Simulation summary

Crystal	Symmetry	Method	Remark	Total spin moment [μB/formula unit]
Hf2Cr3Fe	R-3m, no. 166	r2SCAN meta-GGA	-	1.68
TiW7	Im-3m, no. 229	r2SCAN meta-GGA	-	0.00
RbKHfO2(O2)	Pca21, no. 29	r2SCAN meta-GGA	-	0.00
Cs4P2Se9	C2/c, no. 15	r2SCAN meta-GGA	-	0.00
ScMnC2	P4/nmm, no. 129	WC	other calculations of this phase find no net moment	1.09
PuIr3B2	P6/mmm, no. 191	DFT (PBEsol)	other calculations of this phase find no net moment	5.14
V4Co2O9F3	C2, no. 5	PBE+U	another spin order may be lower	9.0
LiCoCuSi	F-43m, no. 216	r2SCAN meta-GGA	-	0.00